Task: estimate the r2SCAN result for Fe₃Co₄Zn [P4/mmm, no. 123].
Answer: on-site magnetic moment m_Co 1.70 μB and on-site magnetic moment m_Zn -0.09 μB

Task: estimate the PBEsol result for La₂YScO₈ [Cm, no. 8].
Answer: formation energy per atom -2.93 eV per atom

Task: estimate the HSE06 with spin–orbit coupling result for holes in BaSO4 [Pnma] (remark: The holes are so heavy that they may hop rather than move in bands, which the calculation assumes).
Answer: thermopower at 300 K for a doping level of 1e+18 cm⁻³ 771 μV K⁻¹, thermopower at 300 K for a doping level of 1e+19 cm⁻³ 572 μV K⁻¹, thermopower at 300 K for a doping level of 1e+20 cm⁻³ 375 μV K⁻¹ and thermopower at 300 K for a doping level of 1e+21 cm⁻³ 187 μV K⁻¹

Q: What does r2SCAN give for La2Ir4GaP3 [P-4m2]?
A: The stiffness matrix element C11 is 232 GPa, the stiffness matrix element C12 is 162 GPa, the stiffness matrix element C13 is 141 GPa, the stiffness matrix element C33 is 281 GPa, the stiffness matrix element C44 is 89.7 GPa and the stiffness matrix element C66 is 77.4 GPa.

Task: estimate the r²SCAN+U+rVV10 result for TlSrMnCl₅ [C2/c, no. 15].
Answer: average atomic basin volume of thallium from Bader analysis 33.7 Å3, average atomic basin volume of strontium from Bader analysis 18.8 Å3, average atomic basin volume of manganese from Bader analysis 14.3 Å3 and average atomic basin volume of chlorine from Bader analysis 36.0 Å3

Task: estimate the r²SCAN+U shifted to the HSE06 gap result for CrWO₄ [Cmmm, no. 65].
Answer: long-wavelength refractive index 2.46, high-frequency dielectric constant 6.05, refractive index at a wavelength of 589 nm 2.66, zero-frequency electronic birefringence Δn(0) 0.192, refractive-index anisotropy at 589 nm 0.173 and photon energy at which the direct absorption coefficient reaches 1 μm⁻¹ 2.17 eV

Q: What does G0W0+BSE give for hexagonal disodium carbonate (-1.5% (0001) biaxial strain, out-of-plane dimension fixed)?
A: The lowest direct exciton binding energy is 1.913 eV and the BSE refractive index at 589 nm is 1.565.
Measurements on unstrained Na2CO3 (C2/m) find a refractive index of 1.53.

Q: What does r2SCAN give for Zr₆CBi [R-3, no. 148]?
A: The electron occupation of the 4d subshell per zirconium atom is 3.0, the DOS-weighted average of E − E_F over occupied Zr 4d states is -1.72 eV, the electron occupation of the 2p subshell per carbon atom is 3.3, the DOS-weighted average of E − E_F over occupied C 2p states is -3.57 eV, the electron occupation of the 6s subshell per bismuth atom is 1.6 and the DOS-weighted average of E − E_F over occupied Bi 6s states is -11.79 eV.

Task: estimate the r2SCAN result for Sc6Rh2Sn [Immm].
Answer: electron occupation of the 3d subshell per scandium atom 1.8, DOS-weighted average of E − E_F over occupied Sc 3d states -1.66 eV, electron occupation of the 4d subshell per rhodium atom 8.4, DOS-weighted average of E − E_F over occupied Rh 4d states -3.02 eV, electron occupation of the 5s subshell per tin atom 1.4 and DOS-weighted average of E − E_F over occupied Sn 5s states -7.96 eV

Task: estimate the r2SCAN result for Pt₃AuSi₆ [R-3m, no. 166].
Answer: mean atomic volume 16.4 Å³/atom

Task: estimate the r²SCAN with spin–orbit coupling result for n-type carriers in Ba(BF₄)(PF₆) [P-62m, no. 189].
Answer: thermopower at 300 K for a doping level of 1e+18 cm⁻³ -436 μV K⁻¹, thermopower at 300 K for a doping level of 1e+19 cm⁻³ -242 μV K⁻¹ and thermopower at 300 K for a doping level of 1e+20 cm⁻³ -85 μV K⁻¹

Task: estimate the PBEsol result for Ca3ScAu4 [P4/mmm] (-1.5% biaxial strain in the (001) plane) (remark: doubtful).
Answer: strain energy E_s 2.717 meV/atom

Task: estimate the r2SCAN result for YFe₄Si [Cmmm, no. 65] (remark: metallic, and in good metals electrons carry most of the heat).
Answer: ratio of bulk to shear moduli (K/G) 1.60, longitudinal wave velocity 6.03 km s⁻¹, transverse sound velocity 3.52 km s⁻¹, mean acoustic wave velocity 3.91 km s⁻¹, Θ_D 476 K and minimum lattice thermal conductivity 1.2 W/(m K)

Task: estimate the r2SCAN result for Hf3Rh2In3 [P-62m].
Answer: formation energy per atom -0.64 eV per atom

Task: estimate the r²SCAN with spin–orbit coupling result for positive charge carriers (holes) in Cu₃POSe₃ [Cm, no. 8] (remark: The undoped crystal's own electrons and holes change the coefficient by 10 μV/K or more up to 10¹⁸ per cm³ at 600 K and up to 10¹⁹ at 900 K, and the second set's often at heavier doping and lower temperature too. Those values, of which some even have their sign reversed, hang on the gap, and on giving electrons and holes the same relaxation time. r2SCAN usually makes a gap too narrow. HSE06 gives these bands a gap of 1.28 eV).
Answer: thermopower at 300 K for a doping level of 1e+18 cm⁻³ 452 μV K⁻¹, thermopower at 300 K for a doping level of 1e+19 cm⁻³ 258 μV K⁻¹, thermopower at 300 K for a doping level of 1e+20 cm⁻³ 100 μV K⁻¹ and thermopower at 300 K for a doping level of 1e+21 cm⁻³ 36 μV K⁻¹

Task: estimate the r2SCAN result for LiTi3N4 [Pm-3m].
Answer: ρ 4.72 g/cm³, decomposition energy ΔE_d (compound minus competing phases) 64 meV/atom, cohesive energy 6.02 eV per atom and DOS(E_F) 0.15 per eV per atom

Q: What does DSH give for ZnH₁₂TeO₉ [R3, no. 146] (at 3 GPa)?
A: The theoretical minimum direct band gap is 7.785 eV.

Task: estimate the r2SCAN result for ZrMn₂Si₂ [I4/mmm, no. 139].
Answer: incompressibility 156 GPa

Q: What does r2SCAN give for CaZn₄ [Cmcm, no. 63]?
A: The unscreened Drude plasma energy is 5.68 eV, the minimum unscreened plasma energy over polarizations is 5.33 eV, the energy of the lowest-lying plasmon is 11.16 eV, the quasi-static Q_LSPR (−ε_1/ε_2) at 633 nm is 1.2, the solar absorptance of an opaque sample is 26 % and the T_vis of a 10 nm film is 27 %.

Task: estimate the r²SCAN+rVV10 shifted to the HSE06 gap result for Cs3OAt [P63/mmc].
Answer: long-wavelength refractive index 1.89, high-frequency dielectric constant 3.58, refractive index at a wavelength of 589 nm 1.97, zero-frequency electronic birefringence Δn(0) 0.026, refractive-index anisotropy at 589 nm 0.045 and photon energy at which the direct absorption coefficient reaches 1 μm⁻¹ 2.73 eV

Task: estimate the SCAN result for LaTi₂Si₄ [I4/mmm, no. 139] (in the unit cell of LaTi₂Ga₄).
Answer: theoretical band gap 0.00 eV

Q: What does r²SCAN+rVV10 give for Cs₂CaMgP₂ [P-4m2, no. 115]?
A: The in-plane (ab) electron effective mass is 0.34 m_e and the electron effective mass along [001] is 1.0 m_e.

Task: estimate the revTPSS result for Ni₂Cu₃Al₃ [P-62m, no. 189].
Answer: density of states within about 0.2 eV of the Fermi energy 0.303 states/eV per atom

Task: estimate the PET-OMat-S (machine-learned potential) result for Al₄PAs₃ [C2/m, no. 12].
Answer: VRH shear modulus G 46.32 GPa, Young's modulus (Voigt–Reuss–Hill average) 117.7 GPa, highest zone-center phonon frequency of the computed cell 282.2 1/cm, Poisson's ratio (Voigt–Reuss–Hill average) 0.270, longitudinal sound velocity v_l (polycrystalline) 5.924 km s⁻¹ and transverse elastic wave velocity in the polycrystal 3.324 km s⁻¹